First-principles data

crystal  symmetry  theory  conventional cell volume [Å³]  number of formula units Z  volume per atom [Å³]
MoNbS2Se2  P3m1  rev-vdW-DF2  237.9  2  19.82